{"compound": "a-Co72Hf15Al7Cr6", "method": "DFT-r2SCAN", "remark": "a learned potential made the glass; this method failed its lab check", "κ_lat at room temperature [W/m-K]": 0.61}
{"compound": "a-Co76Si13Sc11", "method": "DFT-r2SCAN", "remark": "a learned potential made the glass; this method failed its lab check", "κ_lat at room temperature [W/m-K]": 0.83}
{"compound": "amorphous Co82B13Fe5", "method": "DFT-r2SCAN", "remark": "a learned potential made the glass; this method failed its lab check", "κ_lat at room temperature [W/m-K]": 0.99}
{"compound": "a-Fe62Cr20B18", "method": "DFT-r2SCAN", "remark": "a learned potential made the glass; this method failed its lab check", "κ_lat at room temperature [W/m-K]": 0.93}
{"compound": "non-crystalline Fe29Co28B26P17", "method": "DFT-r2SCAN", "remark": "a learned potential made the glass; this method failed its lab check", "κ_lat at room temperature [W/m-K]": 0.77}